First-principles data

[r²SCAN] TaNb4V (space group P4/mmm, no. 123): V_zz(Ta) = 4.02 ×10²¹ V/m², Ta quadrupolar asymmetry parameter η_Q = 0.00, magnitude of C_Q(Ta) = 308 MHz, highest Ta NQR frequency = 66.0 MHz, V_zz(V) = -0.87 ×10²¹ V/m², V quadrupolar asymmetry parameter η_Q = 0.00
[r²SCAN] Pd2PtCu2 (space group Cmmm, no. 65): shortest Pd–Cu distance = 2.63 Å, shortest Pt–Cu distance = 2.64 Å
[r2SCAN + SOC] Zr2N2S (space group P-3m1, no. 164), electrons (remark: The undoped crystal's own electrons and holes change the coefficient by 10 μV/K or more up to 10¹⁸ per cm³ at 900 K, and the second set's often at heavier doping and lower temperature too. Those values hang on the gap, and on giving electrons and holes the same relaxation time. r2SCAN usually makes a gap too narrow. HSE06 gives these bands a gap of 1.42 eV): Seebeck coefficient at room temperature and a carrier concentration of 1e+18 cm⁻³ = -455 uV/K, Seebeck coefficient at room temperature and a carrier concentration of 1e+19 cm⁻³ = -261 uV/K, Seebeck coefficient at room temperature and a carrier concentration of 1e+20 cm⁻³ = -97 uV/K, Seebeck coefficient at room temperature and a carrier concentration of 1e+21 cm⁻³ = -24 uV/K
[r2SCAN+rVV10] NaZn2GaSe4 (space group I-42m): DOS-weighted average of E − E_VBM over occupied Se 4p states = -2.01 eV